Compound, Symmetry, Theory, Result
Ti4PN2S, P-6m2, r2SCAN, states at the Fermi level per eV per atom of its element (Ti 3d) 0.70; states at the Fermi level per eV per atom of its element (P 3p) 0.12; states at the Fermi level per eV per atom of its element (N 2p) 0.054; states at the Fermi level per eV per atom of its element (S 3p) 0.081
Pt2Zn4AlSi, P-6m2, optB86b-vdW, density of states within about 0.2 eV of the Fermi level 0.161 states/eV per atom